r2SCAN+U run on MgV3Si2O8 (space group C2/c) finished: volume per atom = 9.8 Å^3/atom
r2SCAN with HSE06 band edges run on double perovskite Ba₂O₆ScTa (space group Fm3̄m, No. 225), vacancy on the Ba sublattice (V_Ba) (remark: further charges may be stable) finished: transition level (2+/-) above Ev = 0.20 eV, transition level (2+/-) below Ec = 4.46 eV, double acceptor level (-/2-) above Ev = 0.57 eV, double acceptor level (-/2-) below Ec = 4.09 eV
DFT (r2SCAN) run on Fe₅Sc₄Zr (space group P4/mmm, No. 123), at p = 4 GPa (remark: doubtful: the run may have ended in a false, metastable or unconverged electronic or spin state) finished: (V − V0)/V0 = -8.724 %
DFT (r2SCAN) run on AlCuNi (space group Cmcm, No. 63) finished: absolute value of eQV_zz/h at the copper nucleus = 4.80 MHz, highest-frequency Cu NQR line = 2.45 MHz, principal EFG component Vzz at the Al site = 0.50 ×10²¹ V/m², aluminum electric field gradient (EFG) asymmetry parameter = 0.56, absolute value of eQV_zz/h at the aluminum nucleus = 1.79 MHz, highest-frequency Al NQR line = 0.508 MHz
DFT (r2SCAN) run on CaPdZn₂ (space group Cmcm, No. 63) finished: interband ε2 at 0.5 eV = 59, interband ε2 at 0.75 eV = 43, interband ε2 at 1 eV = 61, interband ε2 at 1.25 eV = 37, interband ε2 at 1.5 eV = 23, interband ε2 at 2 eV = 13
r2SCAN+U and HSE06 run on O3-type CrKO₂ finished: static dielectric constant = 9.0
PET-MAD-S 1.6+D3(BJ) (machine-learned potential) run on HgMgS₄Zn₂ (space group R3m, No. 160), biaxial ε∥ = -2.4%, (0001) plane (remark: without LO-TO splitting) finished: highest-frequency Γ mode without LO–TO splitting = 404 cm-1
hybrid DFT (HSE06) run on Rb2TiO3 (space group Cmce) finished: formation energy = -2.47 eV per atom
DFT (r2SCAN) run on C₄₉-TiSi₂ in contact with BeTe(001) finished: interfacial energy per unit area (γ_int) = 0.53 J m⁻²
r2SCANh run on GaPSZn (space group R3m, No. 160) finished: formation energy = -0.76 eV per atom
DFT (r2SCAN) run on Al₂Hf₆Pt (space group P6̄2m, No. 189) finished: mean imaginary part of the interband dielectric function from 800 to 2500 nm = 25
DFT (r2SCAN) run on Na2CrNpO6 (space group P21/c) finished: DOS at EF with SOC = 0.03 per eV per atom
DFT (r2SCAN) run on (101̄0) LaO₆SbTi surface (space group P3̄1c, No. 163), terminated by half a plane of La₂O₄ over TiSb finished: surface energy = 1.31 J m⁻²
PBEsol+DMFT at 600 K with a fixed double counting, paramagnetic run on B₆Lu₂Ru (space group Pbam, No. 55) finished: paramagnetic DMFT band gap = 0.0 eV, DMFT mass enhancement = 1.00, DMFT-calculated electronic heat capacity coefficient per f.u. = 2.1 mJ/(mol K²), largest DMFT instantaneous on-site magnetic moment (z component) = 1.48 μ_B, largest dynamically screened local magnetic moment along a single axis in the paramagnetic phase (DMFT) = 0.00 μ_B
DFT (LDA) run on (010) AlGa₃InP₅ surface (space group Cm, No. 8), 5.9 Å thin film finished: surface electron affinity = 5.09 eV
r2SCAN+rVV10 run on W(110) on WSi2(110) (molybdenum disilicide structure) finished: ideal work of separation = 5.28 J m⁻², adhesion energy Wad (capped at twice the metal's surface energy) = 5.28 J m⁻², Young's contact angle = 70 degrees, interfacial separation = 2.26 Å